First-principles data

## Rb2NaCrF5 [P4/mmm]
r2SCAN meta-GGA results
net moment per formula unit: 0.00 μB

## Cd4Se5Zn [No. 160]
r²SCAN+rVV10 results
magnetic moment: 0.00 μB/formula unit

## Bi24Pb3S4Se12Te12Th [No. 8]
r2SCAN meta-GGA results
net moment: 0.00 μB/formula unit

## alarsite (AlAsO4)
r²SCAN+rVV10 results
total spin moment: 0.00 μB/formula unit